First-principles data

With r2SCAN+rVV10, we obtain for cadmium monosulfide (CdS) [I4/m] (remark: elastically unstable) an elastic constant (C11) of 66.0 GPa, an elastic constant (C12) of 51.8 GPa, an elastic constant (C13) of 32.8 GPa, an elastic constant (C33) of 53.7 GPa, an elastic constant (C44) of 8.5 GPa and an elastic constant (C66) of 0.7 GPa.

With r2SCAN, we obtain for Zn₂NiMg₈ [C2/m] an elastic constant (C11) of 87.2 GPa, an elastic constant (C12) of 20.0 GPa, an elastic constant (C13) of 31.1 GPa, an elastic constant (C22) of 104 GPa, an elastic constant (C23) of 36.1 GPa and an elastic constant (C33) of 89.5 GPa.

Calculations on C₄H₄CuIN₂S [P-1] with r2SCAN+rVV10 yield an elastic constant (C24) of 1.6 GPa, an elastic constant (C25) of -0.9 GPa, an elastic constant (C26) of -10.3 GPa, an elastic constant (C34) of 1.9 GPa, an elastic constant (C35) of 3.4 GPa and an elastic constant (C36) of -2.6 GPa.

With r2SCAN, we obtain for Ba₄Ge₅Si₂ [P2/m] an elastic constant (C11) of 72.1 GPa, an elastic constant (C12) of 27.3 GPa, an elastic constant (C13) of 22.2 GPa, an elastic constant (C22) of 96.7 GPa, an elastic constant (C23) of 28.6 GPa and an elastic constant (C33) of 75.9 GPa.

Calculations on WCoGdNaO₆ [P2₁] with r2SCAN+U yield an elastic constant (C46) of -0.3 GPa.

Calculations on Ni₆Eu₃Si₂ [Im-3m] with r2SCAN yield an elastic constant (C11) of 145 GPa, an elastic constant (C12) of 73.3 GPa and an elastic constant (C44) of 68.7 GPa.

With r2SCAN, we obtain for Mn3Ga2Al [Cmmm] an elastic constant (C44) of 96.9 GPa, an elastic constant (C55) of 97.0 GPa and an elastic constant (C66) of 79.0 GPa.

Calculations on WSrON₂ [Pca2₁] with r2SCAN yield an elastic constant (C11) of 289 GPa, an elastic constant (C12) of 68.8 GPa, an elastic constant (C13) of 94.2 GPa, an elastic constant (C22) of 321 GPa, an elastic constant (C23) of 95.2 GPa and an elastic constant (C33) of 120 GPa.

With r2SCAN, we obtain for X1-lutetium monosilicate an elastic constant (C46) of -5.0 GPa.

With r2SCAN, we obtain for CuInTiS3 [P21/m] an elastic constant (C46) of 7.5 GPa.

Calculations on V₅MnMgO₁₂ [P1] with r2SCAN+U yield an elastic constant (C24) of 9.1 GPa, an elastic constant (C25) of 0.9 GPa, an elastic constant (C26) of 18.6 GPa, an elastic constant (C34) of 15.8 GPa, an elastic constant (C35) of 17.9 GPa and an elastic constant (C36) of 3.5 GPa.

Calculations on Pt₃Ni₇ [C2/m] with r2SCAN yield an elastic constant (C46) of 4.0 GPa.